DFT results

cubic Ca2NH (#227), neutral V_Ca center, periodic cell with 32 atoms; DFT-r2SCAN; avg. 1NN radial relaxation around the defect (+ outward, − inward) 0.188 Å; maximum change in position of a host atom 0.287 Å